r2SCAN+rVV10 gives (HF)(NOF3) [P21] a net moment of 0.00 μB/formula unit.
HSE predicts that CaMg2N2 [P-3m1, No. 164] has a net moment of 0.00 μB/formula unit.
GGA-PBE gives TaMoCo2Al4 [Pmm2, No. 25] (remark: not the ground state) a net moment of 1.62 μB/formula unit.
r²SCAN gives Nb4Fe4Ge3Si4 [I4/mmm] a net moment of 0.00 μB/formula unit.
r²SCAN predicts that Mn2Ni3IrGa2 [P-4m2, No. 115] has a net moment of 9.55 μB/formula unit.
r²SCAN predicts that Ba3SnN [P4/mmm] (remark: the magnetic order is undecided) has a net moment of 0.81 μB/formula unit.
r²SCAN gives CuIrO3 [P-1, No. 2] a net moment of 0.1 μB/formula unit.
r²SCAN predicts that Ni2AsTe2 [P63/mmc, No. 194] has a net moment of 0.00 μB/formula unit.
r2SCAN+rVV10 gives VSnSe4 [C2/m, No. 12] (remark: other calculations of this phase find no net moment) a net moment of 1.08 μB/formula unit.
r²SCAN predicts that low-temperature phase MnBi [P63/mmc] has a net moment of 3.95 μB/formula unit.
HSE predicts that KSc2FeO6 [R-3, No. 148] (remark: another spin order may be lower) has a net moment of 3.0 μB/formula unit.
r²SCAN gives Co5Pd [P-3m1, No. 164] a net moment of 9.65 μB/formula unit.
r²SCAN gives Th3Ir2Ga2 [Immm, No. 71] a net moment of 0.00 μB/formula unit.
r²SCAN gives Fe3RhSi4 [R3, No. 146] (remark: the magnetic order is undecided) a net moment of 3.23 μB/formula unit.
HSE gives MgNi4O8 [R-3m, No. 166] a net moment of 0.00 μB/formula unit.
r2SCAN+rVV10 predicts that Rb2AgP [Cmcm, No. 63] has a net moment of 0.00 μB/formula unit.
r2SCAN+rVV10 gives AuOCl [R-3, No. 148] a net moment of 0.00 μB/formula unit.
r2SCAN+U+rVV10 gives OsMoBr6 [Pmm2, No. 25] a net moment of 0.00 μB/formula unit.
r2SCAN+rVV10 gives ilmenite-type NaBiO3 a net moment of 0.00 μB/formula unit.
HSE predicts that Ni3NCl2I [Pm] (remark: doubtful) has a net moment of 0.00 μB/formula unit.
r²SCAN gives Ni3Pd3Se8 [R-3m, No. 166] a net moment of 0.43 μB/formula unit.
r²SCAN gives Sr5Si2N6 [C2/m, No. 12] a net moment of 0.00 μB/formula unit.
r²SCAN gives ThIr3B2 [P6/mmm, No. 191] a net moment of 0.21 μB/formula unit.
r²SCAN predicts that InGa5N4 [Cm, No. 8] has a net moment of 0.00 μB/formula unit.
r2SCAN+rVV10 predicts that 2H-WSe2 has a net moment of 0.00 μB/formula unit.
rMS-RPBEl predicts that WMn2In [P4/mmm, No. 123] (remark: another spin order may be lower) has a net moment of 5.21 μB/formula unit.
r²SCAN predicts that LiAmCl4 [I41/a, No. 88] has a net moment of 6.0 μB/formula unit.
r2SCAN+U predicts that MgMnTi3O8 [Pmn21, No. 31] has a net moment of 0.00 μB/formula unit.
LDA predicts that FePb2 [P42/mnm] (remark: not the ground state) has a net moment of 1.88 μB/formula unit.
r²SCAN gives LaPd2Ge [Pnma, No. 62] a net moment of 0.00 μB/formula unit.
HSE predicts that YCoC [P42/mmc] (remark: other calculations of this phase find no net moment) has a net moment of 1.95 μB/formula unit.
rev-vdW-DF2 gives Cr2SbBr2I [Pmm2, No. 25] (remark: doubtful: the k-mesh, or the interpolation on it, may be too coarse; another spin order may be lower) a net moment of 6.60 μB/formula unit.